* Na<sub>3</sub>NiCoMnO<sub>6</sub> (space group #8): r2SCAN+U conventional cell volume 236.2 Å³, number of atoms in the cell 24